{"compound": "La3AlO", "space_group": "Pm-3m, no. 221", "method": "r2SCAN+rVV10", "cell volume (5 atoms) [Å³]": 126.4}
{"compound": "TiSnAs2Te2", "space_group": "Imm2, no. 44", "method": "PBE", "cell volume (Z = 2) [Å³]": 288.1}
{"compound": "Co2Ni3Si10", "space_group": "Immm, no. 71", "method": "r2SCAN", "cell volume (Z = 2) [Å³]": 380.1}
{"compound": "C11b NbSi2", "space_group": "I4/mmm", "method": "PW91", "cell volume (Z = 2) [Å³]": 89.95}
{"compound": "RhIr2Te2Se4", "space_group": "C2/m, no. 12", "method": "PBEsol", "cell volume (18 atoms) [Å³]": 364.0}
{"compound": "C3Si3N8", "space_group": "P-6, no. 174", "method": "PBEsol", "cell volume (Z = 1) [Å³]": 114.5, "volume per atom [Å³]": 8.178}
{"compound": "w-InN", "method": "PW91", "cell volume [Å³]": 64.31, "number of formula units Z": 2, "volume per atom [Å³]": 16.08}
{"compound": "RhAl3", "space_group": "Pm-3n, no. 223", "method": "SOGGA11", "cell volume [Å³]": 119.1, "number of atoms in the cell": 8}
{"compound": "MgLaPdSi2", "space_group": "I-4m2", "method": "r2SCAN+rVV10", "cell volume [Å³]": 191.6, "number of atoms in the cell": 10}
{"compound": "SrCd2P2", "space_group": "P-3m1, no. 164", "method": "SevenNet-0 (machine-learned potential)", "cell volume (5 atoms) [Å³]": 122.4}
{"compound": "Ac3Au3Sb4", "space_group": "I-43d, no. 220", "method": "r2SCAN+rVV10", "cell volume (Z = 4) [Å³]": 1123}
{"compound": "Ba2ZnO3", "space_group": "C2/c, no. 15", "method": "r2SCAN", "cell volume (48 atoms) [Å³]": 835.7}
{"compound": "Zr2PdBi3", "space_group": "P-4m2, no. 115", "method": "MS-PBEl", "cell volume [Å³]": 143.8, "number of atoms in the cell": 6}
{"compound": "In5GaPAs5", "space_group": "Cm, no. 8", "method": "SevenNet-l3i5 (machine-learned potential)", "cell volume [Å³]": 674.5, "number of atoms in the cell": 24}
{"compound": "Co4Ni3", "space_group": "P63/m", "method": "PBEsol", "cell volume [Å³]": 145.3, "number of atoms in the cell": 14, "volume per atom [Å³]": 10.38}
{"compound": "Sc2GaAlO6", "space_group": "Cm, no. 8", "method": "WC", "cell volume [Å³]": 220.7, "number of formula units Z": 2}